With DFT-r2SCAN, we obtain for CaB2C2 (Pbcn, #60) a volume of the conventional unit cell (20 atoms) of 224.2 Å³ and a volume per atom of 11.21 Å³.
With DFT-r2SCAN, we obtain for ZrInCuS3 (P21/m, #11) a unit-cell volume (12 atoms) of 265.6 Å³.
With r2SCAN+U, we obtain for tantalum dioxyfluoride (C2/c, #15) a unit cell volume of 232.8 Å³ and a number of atoms in the cell of 16.
Calculations on FeNbTa4 (C2/m, #12) with PET-OMat-S (machine-learned potential) yield a unit cell volume (Z = 2) of 203.7 Å³.
With MACE-MPA-0 (machine-learned potential), we obtain for B1 yttrium mononitride a unit cell volume (Z = 4) of 118.8 Å³.
Calculations on InZnCu (F-43m, #216) with DFT-r2SCAN yield a cell volume V (12 atoms) of 215.7 Å³.
Calculations on Zr2BC (Cmcm) with DFT-r2SCAN yield a cell volume V of 216.0 Å³ and a number of formula units Z of 4.
With DFT-r2SCAN, we obtain for Nb3Ti3Zr (P21/m, #11) a volume of the unit cell of 257.5 Å³ and a number of atoms in the cell of 14.
Calculations on PtHg2 (P4/mmm) with vdW-DF2 yield a volume of the unit cell (Z = 1) of 79.17 Å³ and a volume per atom of 26.39 Å³.
Calculations on germanium monosulfide (P63/mmc, #194) with r2SCAN+rVV10 yield a unit cell volume of 79.86 Å³, a number of atoms in the cell of 4 and a volume per atom of 19.96 Å³.
Calculations on Y3AlN4 (P-43m) with MACE-MPA-0 (machine-learned potential) yield a conventional cell volume (Z = 1) of 131.0 Å³.
With r2SCAN+U, we obtain for AlCoCa2O5 (Ima2, #46) a unit cell volume of 419.4 Å³ and a number of atoms in the cell of 36.